Calculated properties

Formula & Space group & Theory & Site moments (Cu) [μB] \\
\hline
C₆H₆CuN₈O₄ & P2₁/c, #14 & r²SCAN+rVV10 & 0.66 \\